First-principles data

Crystal  Space group  Theory  Remark  Result
yttrium iridium oxide (Y₂IrO₆)  P2₁/c, #14  DFT (r2SCAN)  -  maximum atomic magnetic moment μ_max 1.13 μ_B; μ0M 0.00 T; energy of the lowest non-ferromagnetic order relative to the ferromagnetic state -30 meV per magnetic atom
AsCe₂O₂  I4/mmm, #139  DFT (r2SCAN)  the magnetic order is undecided  maximum atomic magnetic moment μ_max 0.54 μ_B; μ0M 0.00 T; absolute value of the spin polarization at EF 0.00 %; energy of the lowest non-ferromagnetic order relative to the ferromagnetic state -1 meV per magnetic atom